BaEu$_{4}$La [#123] by PBEsol → conventional cell volume 238.1 Å³, number of atoms in the cell 6
Sc$_{2}$O [#164] by AM05 → cell volume V 45.84 Å³, number of formula units Z 1, volume per atom 15.28 Å³
MgScHf [#129] by MACE-MPA-0 (machine-learned potential) → cell volume V (Z = 2) 138.4 Å³, volume per atom 23.06 Å³
NaBa$_{6}$GdZr$_{2}$Ti$_{6}$O$_{24}$ [#8] by r2SCAN → cell volume V (80 atoms) 1056 Å³
InGa$_{2}$N$_{3}$ [#44] by PET-MAD-S 1.6 (machine-learned potential) → unit cell volume (12 atoms) 151.8 Å³
K$_{2}$LiAlP$_{2}$ [#72] by HSEsol → unit cell volume 538.1 Å³, number of atoms in the cell 24, volume per atom 22.42 Å³
Sc$_{2}$NiRh [#123] by r2SCAN → cell volume 64.36 Å³, number of atoms in the cell 4
Cd$_{2}$HgTe$_{3}$ [#36] by N12 → unit-cell volume (Z = 4) 838.2 Å³
Mg2AuN [#160] by LDA → cell volume (hexagonal axes) 167.3 Å³, number of atoms in the cell 12, volume per atom 13.94 Å³
FeAsP [#10] by r2SCAN → conventional cell volume (6 atoms) 82.70 Å³, volume per atom 13.78 Å³
CaIn(OH)S$_{2}$ [#166] by HSE06+D3 → conventional cell volume (hexagonal axes) 613.8 Å³, number of formula units Z 6
PbBr$_{4}$ (lead tetrabromide) [#14] by r2SCAN+rVV10 → unit cell volume (Z = 4) 710.6 Å³
Sc$_{2}$SnO$_{5}$ [#36] by MACE-MPA-0 (machine-learned potential) → unit cell volume (32 atoms) 392.0 Å³
NbW$_{3}$ [#71] by HSE06 → unit-cell volume (8 atoms) 129.7 Å³
C$_{14}$H$_{4}$Te$_{12}$ [#2] by rVV10 → cell volume V (30 atoms) 627.8 Å³
LuOsGe [#189] by r2SCAN → unit-cell volume (Z = 3) 161.0 Å³, volume per atom 17.89 Å³
Pd4GeSi3 [Pm] by PBEsol → cell volume 118.9 Å³, number of formula units Z 1
AgZn$_{5}$ [#189] by r2SCAN+SOC → unit cell volume 86.98 Å³, number of atoms in the cell 6, volume per atom 14.50 Å³
BaPdO$_{2}$ [#123] by LDA → conventional cell volume 60.65 Å³, number of atoms in the cell 4, volume per atom 15.16 Å³
Tl2LiAgBr2Cl2 [Pmm2] by PET-OMat-S (machine-learned potential) → conventional cell volume (Z = 1) 236.9 Å³, volume per atom 29.61 Å³
CaNd5In3 [P-62m] by r2SCAN → unit cell volume 557.8 Å³, number of formula units Z 2
Ag$_{11}$Mg$_{11}$Fe$_{3}$AlO$_{3}$F$_{39}$ [#1] by r2SCAN → unit cell volume 816.0 Å³, number of atoms in the cell 68
Ca$_{2}$Bi$_{2}$SbPO$_{8}$ [#8] by PBEsol → conventional cell volume 468.0 Å³, number of atoms in the cell 28
LiCo$_{2}$Ge [#139] by PBEsol → cell volume (8 atoms) 84.32 Å³, volume per atom 10.54 Å³
Pd$_{4}$SiSb$_{7}$ [#146] by r2SCAN → volume of the conventional unit cell (hexagonal axes, 36 atoms) 805.0 Å³
monoclinic CaSi$_{2}$O$_{5}$ by PBE → volume of the unit cell (Z = 4) 331.5 Å³, volume per atom 10.36 Å³
Ni21Sn2B6 [Fm-3m] by r2SCAN → conventional cell volume (Z = 4) 1153 Å³, volume per atom 9.940 Å³
ordered In$_{0.5}$Al$_{0.5}$GaO$_{3}$ [#146] by MACE-MPA-0 (machine-learned potential) → unit-cell volume (hexagonal axes, 30 atoms) 312.1 Å³
POF3 [P21/c] by r2SCAN+D4 → unit cell volume 278.8 Å³, number of atoms in the cell 20, volume per atom 13.94 Å³
PdPtGeSi [#6] by PET-OMAD-S (machine-learned potential) → cell volume V (8 atoms) 122.9 Å³, volume per atom 15.36 Å³
Co$_{3}$Au$_{3}$PdZn [#99] by PBEsol → cell volume (Z = 1) 110.9 Å³
ZrTi$_{2}$Fe$_{3}$ [#194] by r2SCAN → unit-cell volume 182.4 Å³, number of atoms in the cell 12, volume per atom 15.20 Å³